First-principles data

La₂Zn₇Ga (P4̄m2, No. 115)
functional: r2SCAN
4s-projected electron count per Ga site in the occupied bands: 1.5
DOS-weighted average of E − EF over occupied Ga 4s states: -6.27 eV
4p-projected electron count per Ga site in the occupied bands: 3.1
DOS-weighted average of E − EF over occupied Ga 4p states: -2.49 eV

TiTa₄W₅ (P4/mmm, No. 123)
functional: r2SCAN
3d-projected electron count per Ti site in the occupied bands: 2.9
DOS-weighted average of E − EF over occupied Ti 3d states: -1.32 eV
5d-projected electron count per Ta site in the occupied bands: 4.0
DOS-weighted average of E − EF over occupied Ta 5d states: -2.15 eV
5d-projected electron count per W site in the occupied bands: 5.0
DOS-weighted average of E − EF over occupied W 5d states: -1.96 eV

RbBa₂OsO₆ (P2₁/c, No. 14)
functional: r2SCAN
4p-projected electron count per Rb site in the occupied bands: 5.9
DOS-weighted average of E − EF over occupied Rb 4p states: -10.80 eV
5p-projected electron count per Ba site in the occupied bands: 5.9
DOS-weighted average of E − EF over occupied Ba 5p states: -12.31 eV
5d-projected electron count per Os site in the occupied bands: 4.7
DOS-weighted average of E − EF over occupied Os 5d states: -6.34 eV

Ti₂TaGaC₂ (P6₃/mmc, No. 194)
functional: r2SCAN
3d-projected electron count per Ti site in the occupied bands: 2.8
DOS-weighted average of E − EF over occupied Ti 3d states: -2.73 eV
5d-projected electron count per Ta site in the occupied bands: 3.8
4s-projected electron count per Ga site in the occupied bands: 1.2
DOS-weighted average of E − EF over occupied Ga 4s states: -6.05 eV
4p-projected electron count per Ga site in the occupied bands: 2.3